First-principles data

Q: What does r²SCAN give for Ba4Pd3Au (Pmm2)?
A: The shear modulus is 14.8 GPa, the Young's modulus is 38.7 GPa, the Poisson ratio is 0.31, the density is 7.03 g/cm³, the hydrostatic bulk modulus is 33.3 GPa and the universal anisotropy index is 0.23.

Task: estimate the r2SCAN+rVV10 result for La2MgCBi (P4/mmm).
Answer: bulk modulus 70 GPa

Task: estimate the r2SCAN+rVV10 result for Cs4CrS4 (P4_2/nmc).
Answer: largest spin moment within a sphere 1.82 μB

Task: estimate the r²SCAN result for Mg30CoMnO32 (P4/mmm).
Answer: mean field temperature 178 K, Curie Weiss temperature -150 K and magnon bandwidth 32 meV

Q: What does r²SCAN give for MnPt3Ga2 (C2/m)?
A: The plasma frequency is 3.77 eV, the rms Fermi velocity is 6.11 ×10⁵ m/s, the resistivity times mean free path is 22.7 ×10⁻¹⁶ Ω m², the lowest plasma frequency is 2.51 eV, the highest plasma frequency is 4.90 eV and the resistivity times mean free path along best axis is 14.7 ×10⁻¹⁶ Ω m².

Q: What does r2SCAN+U give for CaBiCr2O6 (Pmn21)?
A: The net moment is 0.50 μB per atom.

Q: What does r²SCAN give for CsC8 (Cmmm)?
A: The volume is 14.1 Å³ per atom.

Q: What does GGA-PBEsol give for In3GaSb2As2 (P3m1)?
A: The lowest optical phonon at the zone centre (negative if imaginary) is 26.09 cm⁻¹, the mean lattice thermal conductivity at 300 K is 5.070 W/(m K), the lattice thermal conductivity across the c axis at 300 K is 5.501 W/(m K), the lattice thermal conductivity along the c axis at 300 K is 4.207 W/(m K) and the mean lattice thermal conductivity at 300 K with a single isotope of each element is 5.085 W/(m K).

As measured, NaMg3Al6Si6O18(BO3)3(OH)4 (R3m) has a refractive index of 1.65 (dravite, at 589 nm, in the basal plane) and a refractive index of 1.628 (dravite, at 589 nm, along c).
Q: What does r²SCAN give for NaMg3Al6Si6O18(BO3)3(OH)4 (R3m)?
A: The refractive indices for light polarised (across c) is 1.627 and the refractive indices for light polarised (along c) is 1.606.

Task: estimate the r2SCAN+rVV10 with HSE06 band edges result for a Ti interstitial (Ti_i) in Pb2Ti3O8 (C2/m) (remark: further charges may be stable).
Answer: zero phonon line (hole capture at charge +3) 1.94 eV, relaxation energy (hole capture at charge +3) 0.65 eV, mean phonon energy (hole capture at charge +3) 69 meV, lower bound on the Huang Rhys factor (hole capture at charge +3) 9.4, classical barrier to nonradiative capture (hole capture at charge +3) 0.64 eV and emission peak if radiative (hole capture at charge +3) 1.29 eV

Q: What does PET-MAD-S 1.6 (machine-learned potential) give for BaMgSe2 (R3m) (remark: without LO-TO splitting)?
A: The top optical phonon is 260 cm⁻¹.

Task: estimate the r²SCAN result for kyawthuite (BiSbO4).
Answer: bulk over shear modulus 1.92, longitudinal sound speed 5.07 km/s, transverse sound speed 2.81 km/s, mean sound speed 3.13 km/s, Debye temperature 392 K and minimum lattice thermal conductivity 1.1 W/(m K)

Q: What does r²SCAN give for Ti5Bi (Cmmm)?
A: The resistivity times mean free path along worst axis is 44.5 ×10⁻¹⁶ Ω m².

Q: What does r2SCAN + SOC give for electrons in BaAuTeF (P4/nmm) (remark: The undoped crystal's own electrons and holes change the coefficient by 10 μV/K or more up to 10¹⁸ per cm³ at 900 K, and the second set's often at heavier doping and lower temperature too. Those values hang on the gap, and on giving electrons and holes the same relaxation time. r2SCAN usually makes a gap too narrow. HSE06 gives these bands a gap of 1.33 eV)?
A: The Seebeck coefficient at 600 K (doping 1e+18 per cm³) is -523 μV/K, the Seebeck coefficient at 600 K (doping 1e+19 per cm³) is -327 μV/K, the Seebeck coefficient at 600 K (doping 1e+20 per cm³) is -142 μV/K and the Seebeck coefficient at 600 K (doping 1e+21 per cm³) is -42 μV/K.

Q: What does r2SCAN+rVV10 give for Tl2Bi2SnO6 (P-3)?
A: The electron density of states mass is 0.81 m_e, the effective density of conduction states at 300 K is 1.8e+19 per cm³, the distance to the next conduction band is 1.74 eV, the hole mass is 0.90 m_e, the hole density of states mass is 0.94 m_e and the effective density of valence states at 300 K is 2.3e+19 per cm³.

Task: estimate the r²SCAN result for Sc4InC2Sb (P-6m2).
Answer: electrons per atom (filled shells, Sc 3d) 1.7, electrons per atom (filled shells, In 5s) 1.3, band centre from the Fermi level (filled shells, In 5s) -4.97 eV, electrons per atom (filled shells, In 5p) 2.4, band centre from the Fermi level (filled shells, In 5p) -1.91 eV and electrons per atom (filled shells, C 2p) 3.5

Q: What does r2SCAN+rVV10 give for SnSbTe2 (P4/mmm)?
A: The states at the Fermi level is 0.58 per eV per atom.

Q: What does r²SCAN give for Hf4GaN2 (P6_3/mmc)?
A: The density is 12.47 g/cm³, the energy above competing phases is 118 meV/atom, the cohesive energy is 6.65 eV/atom and the states at Fermi level is 0.34 per eV per atom.

Q: What does r²SCAN give for YCu3O3 (R-3c)?
A: The energy of formation is -1.56 eV per atom.

Task: estimate the WC result for wurtzite SiGe (P6_3mc) (P = 2 GPa).
Answer: lowest optical phonon at the zone centre (negative if imaginary) 61.68 cm⁻¹

Task: estimate the HSE result for a (11-20) slab of YTlSSe (P6_3mc) (film 10.1 angstroms in thickness).
Answer: computed band gap 2.44 eV

Task: estimate the r²SCAN result for CaCoNiAs2 (I-4m2).
Answer: field gradient Vzz (As) 13.9 ×10²¹ V/m², field gradient's asymmetry (As) 0.06, quadrupole coupling size (As) 105 MHz and highest NQR line (As) 52.4 MHz

Task: estimate the GGA-PBEsol result for AgZrTa (Cmme).
Answer: resistivity at 300 K 58.8 μΩ cm

Q: What does r2SCAN+rVV10 with HSE06 band edges give for an Al interstitial (Al_i) in K3Al2As3 (P2_1/m)?
A: The zero phonon line (hole capture at charge 0) is 1.22 eV, the relaxation energy (hole capture at charge 0) is 0.22 eV, the emission peak if radiative (hole capture at charge 0) is 1.00 eV and the emission width at 300 K (hole capture at charge 0) is 0.28 eV.

Task: estimate the r2SCAN+rVV10 with HSE06 band edges result for Pt(001) on SnO2(100) (rutile structure).
Answer: electron barrier 0.0640 eV

Q: What does optB86b-vdW give for TaSe3 (P2_1/m)?
A: The volume is 22.0 Å³ per atom.

Q: What does r²SCAN give for PbRuTeO6 (P312)?
A: The nearest neighbours (Te–O) is 1.95 Å, the nearest neighbours (Ru–O) is 1.99 Å and the nearest neighbours (Pb–O) is 2.56 Å.

Task: estimate the r²SCAN result for LaRu2As2 (I4/mmm).
Answer: plasma frequency 4.21 eV, rms Fermi velocity 5.29 ×10⁵ m/s, resistivity times mean free path 15.1 ×10⁻¹⁶ Ω m², lowest plasma frequency 3.48 eV, highest plasma frequency 5.39 eV and resistivity times mean free path along best axis 9.26 ×10⁻¹⁶ Ω m²

Task: estimate the r2SCAN with HSE06 band edges result for N at the O position (N_O) in α-Li5AlO4 (Wyckoff 8c, x = 0.01, y = 0.51, z = 0.75, in the chemical potential limit that most favors the defect).
Answer: formation energy with Fermi level at valence band top (charge 0) 2.04 eV and formation energy with Fermi level at valence band top (charge -1) 5.34 eV

Task: estimate the rMS-RPBEl result for SrPbCu2As2 (P-3m1) (on the lattice of SrCaCu2As2).
Answer: density of states within about 0.2 eV of the Fermi level 0.168 states/eV per atom

Task: estimate the SevenNet-0+D3(BJ) (machine-learned potential) result for In2Bi2Se5 (P-3m1).
Answer: lowest optical phonon at the zone centre (negative if imaginary) 23.99 cm⁻¹

Task: estimate the PBEsol+U result for Gd9ZnGa2 (Cmmm).
Answer: net moment 5.79 μB per atom